Simulation summary

- Fe2Pt5Zn intermetallic (I4/mmm), spins alternating (001) planes: HSE12 (remark: doubtful: it includes the strain energy of another functional's geometry) ΔE relative to the FM-initialized calculation 10.30 meV per Fe atom